Q: What does PBE+U give for Cs₂RbFe₂F₉ in P6₃/mmc (remark: another spin order may be lower)?
A: The magnetic moment per formula unit is 10.00 μB.

Task: estimate the GGA-PBEsol result for VCuBr₂F in P2/m (remark: another spin order may be lower).
Answer: magnetic moment per formula unit 3.0 μB

Q: What does r2SCAN+rVV10 give for NaSrBi₂ in P4/nmm?
A: The magnetic moment per formula unit is 0.00 μB.

Q: What does r²SCAN give for CeB in Cmcm?
A: The magnetic moment per formula unit is 0.00 μB.

Q: What does GGA-PBEsol give for Ni₃CoN in R3m?
A: The magnetic moment per formula unit is 0.25 μB.

Q: What does r2SCAN+rVV10 give for Cs3ScCl6 in I4/m?
A: The magnetic moment per formula unit is 0.00 μB.

Task: estimate the PBEsol+U result for FeCoF₄ in Cmmm (remark: another spin order may be lower).
Answer: magnetic moment per formula unit 1.00 μB

Q: What does r2SCAN+U give for Li4MnTiW2O12 in P1?
A: The magnetic moment per formula unit is 0.00 μB.

Q: What does HSE give for CuFeSb in P4/nmm?
A: The magnetic moment per formula unit is 2.66 μB.

Task: estimate the HSE result for PdCo₂PtIn₂ in P3m1 (remark: doubtful: the cells may differ in a second way, such as a distortion that only some of them made, so their differences needn't come from the stated change; another spin order may be lower).
Answer: magnetic moment per formula unit 3.93 μB

Q: What does PBEsol+SOC give for UNiP2 in P4/nmm (remark: another spin order may be lower)?
A: The magnetic moment per formula unit is 0.90 μB.

Task: estimate the r²SCAN result for PtFePdNi in P2/m (remark: another spin order may be lower).
Answer: magnetic moment per formula unit 4.64 μB

Task: estimate the r²SCAN result for Re₅Os₄B in P6₃/mmc.
Answer: magnetic moment per formula unit 0.00 μB

Q: What does r2SCAN+U give for Mn₂SiO₅ in P-1?
A: The magnetic moment per formula unit is 0.00 μB.

Task: estimate the GGA-PBEsol result for Rb₂HgRuF₆ in Fm-3m (remark: another spin order may be lower).
Answer: magnetic moment per formula unit 2.0 μB

Q: What does r²SCAN give for LaSc₁₉Hf₄N₂₄ in I4/mmm?
A: The magnetic moment per formula unit is 0.00 μB.